Q: What does r2SCAN give for orthorhombic Gd2TiO5?
A: The thermal pressure at 300 K (a) is 2.9 MPa/K, the thermal pressure at 300 K (b) is 3.7 MPa/K and the thermal pressure at 300 K (c) is 2.7 MPa/K.

Task: estimate the r2SCAN result for χ-WCo3.
Answer: thermal pressure at 300 K (a) 6.5 MPa/K, thermal pressure at 300 K (b) 6.5 MPa/K and thermal pressure at 300 K (c) 6.2 MPa/K

Q: What does r2SCAN give for CaNb3O6 (space group #71)?
A: The thermal pressure at 300 K (a) is 2.8 MPa/K, the thermal pressure at 300 K (b) is 4.8 MPa/K and the thermal pressure at 300 K (c) is 3.1 MPa/K.

Q: What does r2SCAN give for Sc2SeS2 (space group #71)?
A: The thermal pressure at 300 K (a) is 1.9 MPa/K, the thermal pressure at 300 K (b) is 1.8 MPa/K and the thermal pressure at 300 K (c) is 1.5 MPa/K.

Task: estimate the r2SCAN result for YCoGe (space group #62).
Answer: thermal pressure at 300 K (a) 3.1 MPa/K, thermal pressure at 300 K (b) 3.3 MPa/K and thermal pressure at 300 K (c) 3.4 MPa/K

Task: estimate the r²SCAN+rVV10 result for Ta2Se (space group #129).
Answer: thermal pressure at 300 K (a) 3.3 MPa/K, thermal pressure at 300 K (b) 3.3 MPa/K and thermal pressure at 300 K (c) 1.6 MPa/K